Task: estimate the r2SCAN result for CrPd2Cu2 (C2/m).
Answer: N_3d(E_F) of Cr in states/(eV·Cr atom) 0.65, N_4d(E_F) of Pd in states/(eV·Pd atom) 0.28 and N_3d(E_F) of Cu in states/(eV·Cu atom) 0.11

Q: What does r2SCAN give for BaBiO2Cl (Cmcm, no. 63)?
A: The root-mean-square displacement of Ba along one axis at 298 K is 0.100 angstrom, the root-mean-square displacement of Bi along one axis at 298 K is 0.094 angstrom, the root-mean-square displacement of O along one axis at 298 K is 0.107 angstrom and the root-mean-square displacement of Cl along one axis at 298 K is 0.144 angstrom.

Task: estimate the r2SCAN+rVV10 with HSE06 band edges result for MoSi2N4 on HfSeS.
Answer: ΔE_c (MoSi2N4 relative to HfSeS) 1.18 eV

Task: estimate the r2SCAN+rVV10 result for Nb3SIBr6 (P3m1, no. 156).
Answer: nearest-neighbour bond length d(Nb–S) 2.40 angstrom, nearest-neighbour bond length d(Nb–Br) 2.55 angstrom and nearest-neighbour bond length d(Nb–I) 2.97 angstrom

Task: estimate the GW (G0W0@r2SCAN) result for antiperovskite Sr3GeO (Pnma, no. 62) (+2.4% strain along [010], no Poisson relaxation) (remark: doubtful: the k-mesh, or the interpolation on it, may be too coarse).
Answer: calculated energy band gap 0.85 eV

Task: estimate the r2SCAN result for BaBr2F8 (barium tetrafluoridobromate(III)) (I-4, no. 82) (remark: signs depend on the cell's orientation).
Answer: ionic contribution to the Pockels coefficient r51 1.49 pm/V, ionic contribution to the Pockels coefficient r41 1.38 pm/V, ionic contribution to the Pockels coefficient r63 1.23 pm/V and ionic contribution to the Pockels coefficient r13 0.43 pm/V

Q: What does r2SCAN give for Cu7Ag (Cmmm)?
A: The width of the hyperbolic frequency range is 0.00 eV and the average imaginary part of the interband relative permittivity (800–2500 nm) is 1.4.

Task: estimate the r2SCAN+rVV10 result for Bi2MgMnSe4Br2 (C2/m).
Answer: energy above the convex hull 7 meV/atom, cohesive energy 3.33 eV atom⁻¹, volumetric mass density 6.24 g cm⁻³ and spin-orbit-corrected formation energy per atom -0.861 eV atom⁻¹